CdI2-type zirconium diselenide was studied in HSE06 with spin–orbit coupling, where its undoped Seebeck coefficient (600 K) equals 12 μV/K and its undoped Seebeck coefficient (900 K) equals -2 μV/K.